{"compound": "Au2IrSc4", "space_group": "R-3m, No. 166", "method": "DFT (r2SCAN)", "E_hull [meV atom⁻¹]": 90, "cohesive energy [eV per atom]": 5.08, "Fermi-level density of states [per eV per atom]": 0.81, "band-structure Sommerfeld coefficient γ_band [mJ/(mol K²)]": 13.37, "crystal density [g/cm3]": 8.92, "energy of formation including the spin-orbit interaction [eV per atom]": -0.814}